Computed values

Compound, Space group, System, Functional, Remark, Result
ordered Hf₀.₅Zr₀.₅O₂, Cmmm, Fe(Hf), r²SCAN with HSE06 band edges, -, transition level ε(1+/0) measured down from the CBM 4.25 eV; transition level ε(0/1−) measured down from the CBM 4.10 eV; transition level ε(1−/2−) measured from the VBM 3.35 eV; transition level ε(1−/2−) measured down from the CBM 1.95 eV
Aurivillius-phase calcium bismuth tantalate, Cmc2₁, Mn(Ta), r²SCAN with HSE06 band edges, further charges may be stable, transition level ε(1+/0) measured down from the CBM 3.59 eV; transition level ε(0/1−) measured from the VBM 0.86 eV; transition level ε(0/1−) measured down from the CBM 3.39 eV; transition level ε(1−/2−) measured from the VBM 2.60 eV; transition level ε(1−/2−) measured down from the CBM 1.65 eV; transition level ε(2−/3−) measured from the VBM 3.16 eV